hexagonal GeSb₄Te₇ (P-3m1)
functional: r²SCAN+rVV10
mean phonon frequency (Ge): 90 cm-1
mean phonon frequency (Sb): 89 cm-1
mean phonon frequency (Te): 91 cm-1

Ca₂ZrTiO₆ (P2₁/c)
functional: r²SCAN
mean phonon frequency (Ca): 206 cm-1
mean phonon frequency (Zr): 228 cm-1
mean phonon frequency (Ti): 301 cm-1
mean phonon frequency (O): 402 cm-1

Ca₃C₃Se (P-6m2)
functional: r²SCAN
mean phonon frequency (Ca): 181 cm-1
mean phonon frequency (C): 607 cm-1
mean phonon frequency (Se): 129 cm-1

BiScS₃ (R3c)
functional: r²SCAN
mean phonon frequency (Bi): 72 cm-1
mean phonon frequency (Sc): 197 cm-1
mean phonon frequency (S): 212 cm-1

LaBiIn₂Te₄ (P2/m)
functional: r²SCAN+rVV10
mean phonon frequency (La): 97 cm-1
mean phonon frequency (Bi): 53 cm-1
mean phonon frequency (In): 59 cm-1
mean phonon frequency (Te): 81 cm-1

Li₄P₂O₇ (P-1)
functional: r²SCAN
mean phonon frequency (Li): 418 cm-1
mean phonon frequency (P): 640 cm-1
mean phonon frequency (O): 517 cm-1

C₃H₃N₃O₂ (P2₁/c)
functional: r²SCAN+rVV10
mean phonon frequency (C): 890 cm-1
mean phonon frequency (H): 1669 cm-1
mean phonon frequency (O): 462 cm-1
mean phonon frequency (N): 809 cm-1

Li₂BaSiSe₄ (I-42m)
functional: r²SCAN+rVV10
mean phonon frequency (Li): 274 cm-1
mean phonon frequency (Ba): 88 cm-1
mean phonon frequency (Si): 373 cm-1
mean phonon frequency (Se): 134 cm-1